Computed values

With r2SCAN with HSE06 band edges, we obtain for C on Sb's site in IrSb2 [P21/c] (site 4e at 0.16 0.64 0.32) a transition level above valence band (+1/0) of 0.44 eV and a transition level below conduction band (+1/0) of 0.32 eV. Calculations on a Ga-on-N antisite in hexagonal GaCa6N5 [P63/mcm, #193] (6g site at (0.7, 0, 0.25)) with HSE (remark: further charges may be stable) yield a transition level above valence band (+4/+3) of 0.43 eV, a transition level below conduction band (+4/+3) of 1.21 eV, a transition level above valence band (+3/+2) of 0.78 eV and a transition level below conduction band (+3/+2) of 0.86 eV. Calculations on a Nb-on-Hf substitution in antipolar orthorhombic hafnia with HSE yield a transition level above valence band (+1/0) of 3.66 eV, a transition level below conduction band (+1/0) of 2.31 eV, a transition level above valence band (0/-1) of 4.34 eV and a transition level below conduction band (0/-1) of 1.63 eV. With HSE, we obtain for Mg on Ti's site next to a vacancy of O in rutile TiO2 [P42/mnm] (remark: sensitive to the host's soft mode) a transition level above valence band (0/-1) of 3.14 eV and a transition level below conduction band (0/-1) of 0.24 eV. Calculations on a Se monovacancy in monoclinic Sn2CdCaSe4 [P2/m, #10] (2m site at (0.26, 0, 0.76)) with r2SCAN+rVV10 with HSE06 band edges yield a transition level above valence band (+2/+1) of 0.27 eV, a transition level below conduction band (+2/+1) of 0.00 eV, a transition level above valence band (+1/0) of 0.27 eV and a transition level below conduction band (+1/0) of 0.00 eV. Calculations on a Cl-on-O substitution in O0.7143Ta0.2857 glass (site-averaged) with r²SCAN (remark: the same calculation in HSE06 failed its lab check; a learned potential made the glass) yield a transition level above valence band (+1/0) of 3.69 eV, a transition level above valence band (0/-1) of 3.56 eV and a transition level above valence band (+1/-1) of 3.62 eV. With r2SCAN with HSE06 band edges, we obtain for a Ca monovacancy in orthorhombic ordered Ba1.5Ca0.5Si [Ibam, #72] (remark: further charges may be stable) a transition level above valence band (+3/-2) of 0.09 eV and a transition level below conduction band (+3/-2) of 0.25 eV. Calculations on a F monovacancy in cubic AlYF6 [Fm-3m, #225] with r2SCAN with HSE06 band edges yield a transition level above valence band (+1/0) of 7.08 eV, a transition level below conduction band (+1/0) of 2.48 eV, a transition level above valence band (0/-1) of 8.26 eV and a transition level below conduction band (0/-1) of 1.31 eV. Calculations on a Hf monovacancy in hexagonal Hf2N2Se [P63/mmc, #194] with HSE yield a transition level above valence band (-3/-4) of 0.60 eV and a transition level below conduction band (-3/-4) of 0.87 eV. With HSE, we obtain for F on Se's site in Bi4Se3S3 [Pmc21] (site 2a at 0 0.05 0.71) (remark: further charges may be stable) a transition level above valence band (+1/-1) of 1.67 eV and a transition level below conduction band (+1/-1) of 0.02 eV. With r2SCAN with HSE06 band edges, we obtain for a Mg-on-Sc substitution in rhombohedral InScS2 [R-3m, #166] a transition level above valence band (0/-1) of 0.00 eV and a transition level below conduction band (0/-1) of 0.83 eV. Calculations on H in an interstitial position in orthorhombic W2O11P2 [Pnma, #62] with HSE (remark: further charges may be stable) yield a transition level above valence band (+1/0) of 3.26 eV and a transition level below conduction band (+1/0) of 0.70 eV.